## Ba₃AlO in Pm3̄m, #221
r2SCAN+rVV10 results
bulk modulus (K): 37.2 GPa

## orthorhombic-I ZrO2 in Pbca
DFT (r2SCAN) results
bulk modulus (K): 224 GPa
expt.: bulk modulus 220 GPa (high-pressure orthorhombic-I, powder, isothermal, zero-pressure value from 10-25 GPa data, derivative assumed 5, static compression)

## Zn₂AsPO₇ in Cm, #8
DFT (r2SCAN) results
bulk modulus (K): 74.4 GPa